Simulation summary

When the tin zinc nitride Sn3ZnN2 [P6_3/mmc] is calculated with PBEsol, the volume of the unit cell (Z = 2) is 196.6 Å³ and the volume per atom is 16.39 Å³.
When the rubidium potassium sodium arsenide Rb4KNaAs2 [P-6m2] is calculated with PBEsol, the unit cell volume is 299.6 Å³ and the number of formula units Z is 1.
When FeCoB2 [Pmc21] is calculated with PBEsol, the unit cell volume (Z = 2) is 60.91 Å³.
We ran PBEsol on the magnesium cadmium germanide Mg3CdGe8 [R-3m] and found that its volume of the conventional unit cell (hexagonal axes, 36 atoms) is 758.4 Å³.
When the W-Ti compound WTi [Fd-3m] is calculated with r2SCAN+SOC, the volume of the conventional unit cell (16 atoms) is 256.7 Å³.
When the Ca-Sc-Zn-Ga compound CaScZnGa [F-43m] is calculated with MACE-MPA-0 (machine-learned potential), the unit-cell volume is 341.8 Å³ and the number of formula units Z is 4.
When the thorium manganese copper germanide ThMnCuGe2 [I-4m2] is calculated with r²SCAN, the unit cell volume (Z = 2) is 182.6 Å³.
When the rubidium uranium oxide Rb2UO4 [I4/mmm] is calculated with PET-MAD-S 1.6+D3(BJ) (machine-learned potential), the cell volume V is 259.4 Å³ and the number of formula units Z is 2.